DFT results

ordered Mg$_{0.5}$Cd$_{0.5}$Se (P$\bar{4}$m2), electron transport by HSE06+SOC => (PF/τ)_max (300 K) 1.7 ×10¹⁰ W/(m K² s), (PF/τ)_max (600 K) 4.6 ×10¹⁰ W/(m K² s), (PF/τ)_max (900 K) 8.2 ×10¹⁰ W/(m K² s)
NbW$_4$Mo$_5$ (P4/mmm) by r2SCAN meta-GGA => width of the energy range where the principal components of Re ε differ in sign 0.00 eV, mean interband ε″ (800–2500 nm) 35
W$_4$Se$_5$STe$_2$ (P1) by r2SCAN+D3(BJ) => crystal density 9.093 g cm⁻³, average nearest-neighbor distance 2.518 Å, unit-cell parameter a 6.675 Å, unit cell dimension b 6.675 Å, c lattice constant 6.982 Å, mean nearest-neighbour (NN) distance of sulfur for a coordination number of 3 2.414 Å
cubic SrHfO3 (Pm-3m), electrons by r2SCAN+SOC => thermopower at 600 K for a doping level of 1e+18 cm⁻³ -583 μV/K, thermopower at 600 K for a doping level of 1e+19 cm⁻³ -386 μV/K, thermopower at 600 K for a doping level of 1e+20 cm⁻³ -201 μV/K, thermopower at 600 K for a doping level of 1e+21 cm⁻³ -78 μV/K
CaGaSbO5 (C2/c) by r2SCAN meta-GGA (remark: has imaginary modes) => most negative vibrational frequency of the lattice -16 cm^-1, max. phonon frequency 835 cm^-1
rhombohedral BaCeO3 (R-3c) by HSE06 hybrid DFT => calculated lowest direct bandgap 4.15 eV [experimental value: BaCeO3 (perovskite, Pnma): band gap 3.2 eV]
ordered AlAs$_{0.5}$P$_{0.5}$ (I$\bar{4}$2d), calculated at 300 K by r2SCAN meta-GGA => median mean free path of heat carriers 440 nm, v$_{median}$ of heat-carrying phonons 3.6 km/s, τ$_{median}$ of heat-conducting phonons 110 ps
Na2HgIn2I6 (P-1) by r2SCAN+rVV10 => modulus of the indium nuclear quadrupole coupling e²Qq/h 307 MHz, highest In NQR frequency 51.0 MHz
Tl$_2$Zn$_3$S$_4$ (Ibam) by HSE06 hybrid DFT => calculated band-gap energy 2.3 eV
NdPdAs (P63/mmc), electrons by r2SCAN+SOC (remark: The undoped crystal's own electrons and holes change the coefficient by 10 μV/K or more up to 10²¹ per cm³ at 300 K, up to 10²¹ at 600 K and up to 10²¹ at 900 K, and the second set's often at heavier doping and lower temperature too. Those values hang on the overlap, and on giving electrons and holes the same relaxation time. r2SCAN can close a real gap. In the DFT code and without spin-orbit coupling, HSE06 gives these bands no gap) => thermopower at 600 K for a doping level of 1e+18 cm⁻³ -13 μV/K, thermopower at 600 K for a doping level of 1e+19 cm⁻³ -13 μV/K, thermopower at 600 K for a doping level of 1e+20 cm⁻³ -15 μV/K, thermopower at 600 K for a doping level of 1e+21 cm⁻³ -33 μV/K
SnZnSe$_2$ (R3m) by rVV10 => average volume per atom 28 Å^3/atom
PdPS (Pbcn), temperature: 300 by Boltzmann equation in r2SCAN+rVV10 => average κ$_L$ at 300 K (BTE, r2SCAN) 22.96 W/(m·K), lowest directional κ$_L$ at 300 K (r2SCAN+vdW) 3.64 W/(m·K), max/min LTC anisotropy at 300 K (DFT-r2SCAN + BTE) 9.71, average frequency-normalised phonon broadening at 300 K from r2SCAN including dispersion interactions 0.6 %, ratio of coherence conductivity κ$_c$ to total lattice thermal conductivity κ$_L$ at 300 K (BTE with the r2SCAN functional) 0.33 %
Ba$_2$Au$_3$Zn$_4$Al (P$\bar{4}$m2) by r2SCAN meta-GGA => width of the energy range where the principal components of Re ε differ in sign 0.00 eV, mean interband ε″ (800–2500 nm) 39
Cu2MgSiSe4 (Pmn21), interstitial H by r2SCAN+rVV10, against HSE06's band edges => ionization energy of the deepest defect level, measured from the nearer band edge 0.79 eV, donor transition level below the conduction band minimum 1.35 eV, acceptor charge transition level referenced to the VBM 0.79 eV, formation energy of H_i⁺ at the VBM 1.11 eV
KLi2CeCl6 (R3) by r2SCAN+U => magnetization 0.046 T
Cu$_2$CdGeTe$_2$S$_2$ (Fmm2), electron transport by r2SCAN+SOC (remark: The undoped crystal's own electrons and holes change the coefficient by 10 μV/K or more up to 10¹⁹ per cm³ at 600 K and up to 10¹⁹ at 900 K, and the second set's often at heavier doping and lower temperature too. Those values hang on the gap, and on giving electrons and holes the same relaxation time. r2SCAN usually makes a gap too narrow. HSE06 gives these bands a gap of 0.72 eV) => thermopower at 600 K for a doping level of 1e+18 cm⁻³ -127 μV/K, thermopower at 600 K for a doping level of 1e+19 cm⁻³ -211 μV/K, thermopower at 600 K for a doping level of 1e+20 cm⁻³ -104 μV/K
Hf$_2$Zr$_7$InC$_8$Sb (P3m1) by r2SCAN meta-GGA => average volume per atom 15 Å^3/atom
Mn$_3$ClF$_5$ (Cmmm) by HSE06 hybrid DFT => calculated band-gap energy 4.4 eV
C10H12Cl2CuN4O2 (P-1) by r2SCAN+rVV10 => N 2p orbital occupancy per atom 3.3, occupied N 2p band center relative to the valence band maximum -4.66 eV, H 1s orbital occupancy per atom 0.7, occupied H 1s band center relative to the valence band maximum -5.95 eV, Cl 3p orbital occupancy per atom 5.6, occupied Cl 3p band center relative to the valence band maximum -1.82 eV
Ag$_3$PSe$_4$ (Pmn2$_1$), biaxially strained by -3% in the (001) plane by r2SCAN meta-GGA => electron effective mass 0.19 mₑ
MgRhGa (P$\bar{6}$2m) by r2SCAN meta-GGA => average QTAIM charge of Mg 1.59 e, average QTAIM charge of Rh -1.72 e, average QTAIM charge of Ga 0.13 e
a-La$_{0.8}$Si$_{0.2}$O$_{1.6}$ in contact with Si by dielectric-dependent PBE0 (remark: a learned potential made the glass; this method failed its lab check) => calculated band gap of the dielectric 5.837 eV
BaTe (Pm$\bar{3}$m), (321) surface, outermost layer BaTe, subsurface BaTe, from the bulk band edges by HSE06 hybrid DFT => surface electron affinity 2.7 eV [experimental value: BaTe (cubic, Fm-3m): surface electron affinity 1.43 eV (298 K)]
LaOsGeSi (P2$_1$/m) by r2SCAN meta-GGA => modulus of the germanium nuclear quadrupole coupling e²Qq/h 46.9 MHz, highest Ge NQR frequency 7.18 MHz, zz component of the Si electric-field-gradient tensor in its principal axis system -2.16 ×10²¹ V/m², EFG asymmetry parameter η at the Si site 0.48